C8H16MnN6O8 (space group P2_1/c) was studied in r2SCAN+rVV10 shifted to the HSE06 gap, where its direct-transition absorption onset at α = 1 × 10⁴ cm⁻¹ equals 4.79 eV, its computed energy difference ΔE (absorption onset minus band gap) equals 0.08 eV, its direct-transition absorption onset at α = 10 × 10⁴ cm⁻¹ equals 5.72 eV, its direct absorption coefficient at 589 nm equals 0.00 per μm and its photovoltaic efficiency limit of a 0.5 μm film from direct optical transitions equals 0.0 %.
Within r2SCAN+rVV10, TlBaSCl (space group R3m) is found to have an area-normalized exfoliation energy of 19.3 meV Å⁻², an exfoliation energy of 84 meV per atom, an exfoliation energy without layer relaxation of 24.1 meV Å⁻² and an exfoliation energy for a more favorable stacking order of 20.3 meV Å⁻².
MnW7S16 (space group P-6m2) was studied in HSE06+D3, where its average volume per atom equals 17 A^3/atom.
Sr2CaPd2Pt7 (space group R-3m) was studied in DFT-r2SCAN (remark: metallic, and in good metals electrons carry most of the heat), where its K/G equals 2.46, its longitudinal speed of sound equals 4.15 km s⁻¹, its transverse acoustic velocity equals 2.13 km s⁻¹, its vm equals 2.39 km s⁻¹, its Debye temperature θD equals 267 K and its lower limit of lattice thermal conductivity equals 0.66 W/(m·K).
Ba3OTe2 (space group Pnma) (300 K) was studied in r2SCAN+rVV10, where its κ_lat (a axis) equals 0.93 W/(m·K), its b-axis lattice thermal conductivity equals 1.8 W/(m·K) and its lattice thermal conductivity along the c axis equals 0.84 W/(m·K).
A (001)-oriented surface of Zr2Pt2GaBi (space group I-42d) (terminated by Zr2GaBi over 2 Pt) was studied in DFT-r2SCAN, where its work function Φ equals 3.5 eV.
Within DFT-r2SCAN, CaMg5Sn6 (space group C2/m) is found to have a 400–700 nm absorption cross section per volume of a sphere in water in the small-particle limit of 9.7 μm²/μm³ and a 700–1350 nm absorption cross section per volume of a sphere in water in the small-particle limit of 3.0 μm²/μm³.
Within r2SCAN+rVV10, the nickel(111)/magnesium oxide (100) interface (remark: this method failed a lab check: work of separation) is found to have a work of separation per unit area of 1.00 J m-2.